- (NH₄)₂Rb₃Al₄TaF₂₂ [P1]: GW (G0W0@r2SCAN) calculated band gap Eg 8.1 eV